First-principles data

Formula; Space group; Method; Cell volume V (Z = 4) [Å³]; Volume per atom [Å³]
orthorhombic CaCu₂ZrO₄; #57; r2SCAN meta-GGA; 460.8; 14.40